First-principles data

At the optB88-vdW level, Sn6STe5 (C2/m) shows a volume of the unit cell (24 atoms) of 791.7 Å³.
At the WC level, ordered Si0.5Ge0.5 (P-6m2, no. 187) shows a volume of the unit cell (4 atoms) of 85.06 Å³.
According to PBEsol, divanadium phosphide (I4/mcm, no. 140) has a volume of the unit cell of 146.4 Å³ and a number of formula units Z of 4.
According to PET-MAD-S 1.6 (machine-learned potential), Hf5TeS3 (Cm, no. 8) has a volume of the unit cell of 369.2 Å³, a number of formula units Z of 2 and a volume per atom of 20.51 Å³.
At the HSE06+D3 level, dipotassium oxide (P-3m1, no. 164) shows a volume of the unit cell (3 atoms) of 64.65 Å³.
At the HSE06+D3 level, wurtzite zinc telluride shows a volume of the unit cell of 110.3 Å³ and a number of atoms in the cell of 4.
At the MACE-MPA-0 (machine-learned potential) level, Mo2W2Nb3Ta (I4mm, no. 107) shows a volume of the unit cell of 271.9 Å³ and a number of formula units Z of 2.
According to LDA, NiFeS4 (P2/m, no. 10) has a volume of the unit cell of 80.72 Å³ and a number of atoms in the cell of 6.
According to PBE, HgPd3 (Pm-3m, no. 221) has a volume of the unit cell (4 atoms) of 66.90 Å³.
According to r²SCAN, Li4As3PSe8 (Cm, no. 8) has a volume of the unit cell of 711.8 Å³, a number of atoms in the cell of 32 and a volume per atom of 22.24 Å³.
At the r²SCAN level, NaLiN2O6 (P2_1/c, no. 14) shows a volume of the unit cell of 215.4 Å³ and a number of formula units Z of 2.
According to SevenNet-0 (machine-learned potential), V2NbTaO10 (Amm2, no. 38) has a volume of the unit cell of 460.1 Å³ and a number of formula units Z of 2.
At the r2SCAN+rVV10 level, SrCa2Cl6 (P-31m) shows a volume of the unit cell of 259.8 Å³, a number of atoms in the cell of 9 and a volume per atom of 28.87 Å³.
At the LDA level, scheelite-type barium molybdate shows a volume of the unit cell (Z = 4) of 376.7 Å³ and a volume per atom of 15.70 Å³.
According to r2SCAN+rVV10, GaPHF (P-3m1, no. 164) has a volume of the unit cell (8 atoms) of 137.8 Å³ and a volume per atom of 17.22 Å³.
According to r²SCAN, Ag2AuTl2In4 (I4/mmm) has a volume of the unit cell of 450.2 Å³, a number of formula units Z of 2 and a volume per atom of 25.01 Å³.
According to r2SCAN+rVV10, MnY3K4Te8 (R-3m, no. 166) has a volume of the unit cell (hexagonal axes) of 1632 Å³ and a number of formula units Z of 3.
At the r²SCAN level, IrNi (Cm, no. 8) shows a volume of the unit cell (Z = 6) of 151.4 Å³ and a volume per atom of 12.62 Å³.
At the r²SCAN level, Co8Hf3Mg (P3m1, no. 156) shows a volume of the unit cell of 161.9 Å³ and a number of atoms in the cell of 12.
At the PET-OMat-S (machine-learned potential) level, fluorite-type cobalt disilicide (Fm-3m, no. 225) shows a volume of the unit cell (12 atoms) of 153.7 Å³.
According to r2SCAN+U+rVV10, TiBiO3 (P1, no. 1) has a volume of the unit cell (80 atoms) of 1122 Å³.
According to BLYP, ZrS (P-62m) has a volume of the unit cell of 126.3 Å³ and a number of atoms in the cell of 6.
According to r²SCAN, Al2Ni5Si (Pbam, no. 55) has a volume of the unit cell of 177.4 Å³ and a number of atoms in the cell of 16.
At the PET-MAD-S 1.6 (machine-learned potential) level, CaBeZnTe3 (P3m1) shows a volume of the unit cell (Z = 1) of 184.7 Å³ and a volume per atom of 30.78 Å³.
At the SevenNet-l3i5 (machine-learned potential) level, Zr2PbBaO6 (Amm2, no. 38) shows a volume of the unit cell (Z = 2) of 306.9 Å³ and a volume per atom of 15.34 Å³.
According to PBEsol, VInSe2 (P-6m2, no. 187) has a volume of the unit cell of 83.56 Å³ and a number of atoms in the cell of 4.
At the r2SCAN+rVV10 level, SnIn4TeI4 (I4, no. 79) shows a volume of the unit cell of 781.4 Å³ and a number of formula units Z of 2.
According to PET-OMat-S (machine-learned potential), Pb2Os3La (P6/mmm, no. 191) has a volume of the unit cell of 128.2 Å³, a number of formula units Z of 1 and a volume per atom of 21.37 Å³.
At the r²SCAN level, fluoro-tremolite Mg5Ca2Si8O22F2 shows a volume of the unit cell (78 atoms) of 900.9 Å³ and a volume per atom of 11.55 Å³.
According to PBE, metallic lead (Fm-3m, no. 225) has a volume of the unit cell (4 atoms) of 128.1 Å³.
At the r²SCAN level, Ga3As3Te4Se2 (P-1) shows a volume of the unit cell of 298.1 Å³, a number of atoms in the cell of 12 and a volume per atom of 24.84 Å³.
According to r2SCAN+U, ThScMnO5 (P-1, no. 2) has a volume of the unit cell of 393.0 Å³, a number of atoms in the cell of 32 and a volume per atom of 12.28 Å³.